Simulation summary

r²SCAN+rVV10 predicts that In1 O19 Ta7 (P6̄c2, hexagonal) has a total spin moment of 0.00 μB/formula unit. r²SCAN0 gives cubic MnV₂O₄ a total spin moment of 3.00 μB/formula unit.